Simulation summary

RPBE gives Ni2ZrAl [Fm-3m, No. 225] a site-resolved spin magnetic moment of Ni of 0.00 μ_B.
HSEsol predicts that NiSO4·H2O [C2/c] has a site-resolved spin magnetic moment of Ni of 1.73 μ_B.
LDA gives ilmenite-type NiTiO3 a site-resolved spin magnetic moment of Ni of 1.36 μ_B. Experimentally, NiTiO3 (R-3) has an ordered moment of 2.2 μB (trigonal, for Ni, 4.2 K).